Calculated properties

Crystal & Symmetry & System & Functional & Remark & Substitutional energy [eV] \\
\hline
Zr3IrRhAuZn3 & P3 & Al substituting for Zn, 1 in 9 & r2SCAN & - & -0.6 \\
Al$_2$C$_2$Ti$_3$W & P3m1 & Ag$_{Ti}$ (site 2 of 3), 1-in-12 replacement & BEEF-vdW & doubtful: it includes the strain energy of another functional's geometry & 4.0 \\
AuBi$_2$Y & P4/mmm & Pb$_{Bi}$, 1-in-16 replacement & PBEsol & - & 0.1 \\
Cd$_3$Mg$_3$Se$_4$Te$_2$ & P3m1 & Sb$_{Te}$ (next to 4 Cd), 1-in-8 replacement & PET-OMat-S (machine-learned potential) & - & 1.4 \\
LaZnAl & P4/nmm & In substituting for Al, 1 in 8 & r²SCAN+SOC & - & 0.1 \\
ordered Mg$_{0.5}$Zn$_{0.5}$O & Pmc2$_1$ & F$_{O}$ (next to 3 Mg and 1 Zn), 1-in-16 replacement & r²SCAN+D3(BJ) & - & 0.8 \\
barium tungsten oxide & P2$_1$/m & N$_{O}$ (site 2 of 3), 1-in-16 replacement & PBEsol & - & 4.7 \\
AuLa$_2$LiO$_2$Te$_2$ & P$\bar{4}$m2 & N$_{O}$ (site 2 of 2), 1-in-8 replacement & SevenNet-l3i5 (machine-learned potential) & - & 3.9 \\
Co$_2$GaIr & F$\bar{4}$3m & Au$_{Co}$ (next to 4 Co and 4 Ir), 1-in-16 replacement & PBEsol & - & 1.0 \\
AgAlO2 & Pna21 & P substituting for O (3-fold site), 1 in 16 & optPBE-vdW & - & 5.0 \\
ordered Sn$_{0.125}$Ge$_{0.625}$Si$_{0.25}$ & I$\bar{4}$ & Al$_{Sn}$, 1-in-5 replacement & optB86b-vdW & doubtful: it includes the strain energy of another functional's geometry & 0.0 \\
Ta$_4$W$_5$ & I4/mmm & Nb$_{W}$ (next to 8 W), 1-in-15 replacement & r²SCAN+SOC & - & 0.1 \\
GeSi$_9$Sn$_2$ & P1 & P$_{Sn}$ (next to 2 Ge and 2 Si), 1-in-4 replacement & HSE06 & doubtful & 0.1 \\
chalcopyrite silver gallium ditelluride & - & Li$_{Ga}$, 1-in-8 replacement & BLYP & - & 0.1 \\
S$_7$SeV$_2$W$_2$ & P3m1 & As$_{S}$ (site 6 of 7), 1-in-21 replacement & MS-PBEl & doubtful: it includes the strain energy of another functional's geometry & 1.8 \\
NaO2Cl & C2/c & Se substituting for Cl, 1 in 6 & r²SCAN+D3(BJ) & - & -1.7 \\
GeSi$_2$ & Pm & Sb$_{Si}$ (site 4 of 8), 1-in-16 replacement & r2SCAN & doubtful & 1.1 \\
Fe$_5$GaP & P4/mmm & Ni$_{Fe}$ (12-fold site), 1-in-20 replacement & PET-OMat-S (machine-learned potential) & - & -0.1 \\
In$_2$Ti$_5$ & C2/m & Tl$_{In}$, 1-in-8 replacement & LDA & doubtful: it includes the strain energy of another functional's geometry & 0.5 \\
L12 AuCu$_3$ & Pm$\bar{3}$m & W$_{Cu}$, 1-in-24 replacement & rev-vdW-DF2 & doubtful: it includes the strain energy of another functional's geometry & 2.2 \\
ilmenite-type zinc metagermanate & R$\bar{3}$ & Sn$_{Zn}$, 1-in-8 replacement & HSE06 & - & 3.2 \\
β-F$_6$Na$_2$Th & - & O$_{F}$ (3-fold site), 1-in-18 replacement & HSE06 & - & 4.1 \\
Ni$_4$O$_8$Sr & R$\bar{3}$m & Si$_{Ni}$ (site 1 of 2), 1-in-8 replacement & r2SCAN & - & -5.6 \\
Pd$_2$Sc$_3$ & R$\bar{3}$ & Lu$_{Sc}$ (10-fold site), 1-in-18 replacement & r2SCAN & - & 0.0 \\